[r²SCAN] TbMn2Ge2 in I4/mmm (remark: metallic, and in good metals electrons carry most of the heat): Pugh's ratio B/G = 1.64, speed of sound (longitudinal) = 4.53 km s⁻¹, transverse elastic wave velocity vt = 2.63 km s⁻¹, vm = 2.92 km s⁻¹, TD = 331 K, amorphous limit of the lattice thermal conductivity = 0.79 W/(m K)
[r²SCAN] CaY5Mg4 in P4/mmm (remark: metallic, and in good metals electrons carry most of the heat): Pugh's ratio B/G = 1.60, speed of sound (longitudinal) = 4.66 km s⁻¹, transverse elastic wave velocity vt = 2.72 km s⁻¹, vm = 3.02 km s⁻¹, TD = 290 K, amorphous limit of the lattice thermal conductivity = 0.59 W/(m K)
[r²SCAN] NiRh2B2 in C2/c (remark: metallic, and in good metals electrons carry most of the heat): Pugh's ratio B/G = 3.85, speed of sound (longitudinal) = 5.67 km s⁻¹, transverse elastic wave velocity vt = 2.49 km s⁻¹, vm = 2.81 km s⁻¹, TD = 389 K, amorphous limit of the lattice thermal conductivity = 1.3 W/(m K)
[r²SCAN] YScAs in I4/mmm (remark: metallic, and in good metals electrons carry most of the heat): Pugh's ratio B/G = 1.51, speed of sound (longitudinal) = 5.41 km s⁻¹, transverse elastic wave velocity vt = 3.21 km s⁻¹, vm = 3.55 km s⁻¹, TD = 375 K, amorphous limit of the lattice thermal conductivity = 0.83 W/(m K)
[r²SCAN] SrZn2GaAl in I4mm (remark: metallic, and in good metals electrons carry most of the heat): Pugh's ratio B/G = 1.59, speed of sound (longitudinal) = 4.61 km s⁻¹, transverse elastic wave velocity vt = 2.69 km s⁻¹, vm = 2.99 km s⁻¹, TD = 325 K, amorphous limit of the lattice thermal conductivity = 0.74 W/(m K)
[r2SCAN+U] TmFeO3 in P6_3cm: Pugh's ratio B/G = 2.22, speed of sound (longitudinal) = 6.21 km s⁻¹, transverse elastic wave velocity vt = 3.30 km s⁻¹, vm = 3.68 km s⁻¹, TD = 478 K, amorphous limit of the lattice thermal conductivity = 1.4 W/(m K); vs experimental value: TmFeO3 (Pnma): longitudinal speed of sound 6.2 km/s (from domain-wall velocity anomaly), transverse speed of sound 3450 m/s (from domain-wall velocity plateau)
[r2SCAN+rVV10] Ba2InZrSe5 in Cmc2_1 (remark: metallic, and in good metals electrons carry most of the heat): Pugh's ratio B/G = 1.86, speed of sound (longitudinal) = 3.58 km s⁻¹, transverse elastic wave velocity vt = 2.00 km s⁻¹, vm = 2.23 km s⁻¹, TD = 217 K, amorphous limit of the lattice thermal conductivity = 0.45 W/(m K)
[r²SCAN] LaMnPt2 in R-3m (remark: metallic, and in good metals electrons carry most of the heat): Pugh's ratio B/G = 2.61, speed of sound (longitudinal) = 3.71 km s⁻¹, transverse elastic wave velocity vt = 1.87 km s⁻¹, vm = 2.09 km s⁻¹, TD = 225 K, amorphous limit of the lattice thermal conductivity = 0.54 W/(m K)